Cs2Te (cesium telluride) (Fm-3m, #225) was studied in r²SCAN+rVV10, where its volume of the unit cell (Z = 4) equals 699.8 Å³ and its volume per atom equals 58.32 Å³.
Within PBEsol, the V-Os-Al compound VOs2Al (Fm-3m, #225) is found to have a unit cell volume (Z = 4) of 214.0 Å³.
Within HSE06, Mo6AlGe (molybdenum aluminum germanide) (Pm-3, #200) is found to have a volume of the conventional unit cell of 118.9 Å³ and a number of formula units Z of 1.
Within r²SCAN+U, delafossite FeAgO2 (R-3m, #166) is found to have a volume of the conventional unit cell (hexagonal axes, 12 atoms) of 149.8 Å³.
Within PET-OMat-S (machine-learned potential), ThCr2Si2-type Co2PrSi2 is found to have a unit cell volume (10 atoms) of 157.0 Å³ and a volume per atom of 15.70 Å³.
InCuSb (indium copper antimonide) (F-43m, #216) was studied in BEEF-vdW, where its unit cell volume equals 282.5 Å³ and its number of atoms in the cell equals 12.
Cd2Pb3Sn3S8 (cadmium lead tin sulfide) (Pmm2, #25) was studied in SOGGA, where its volume of the unit cell equals 369.4 Å³ and its number of atoms in the cell equals 16.
Within PBE, ZrCdNSb (P3m1, #156) is found to have a unit cell volume of 100.9 Å³, a number of atoms in the cell of 4 and a volume per atom of 25.22 Å³.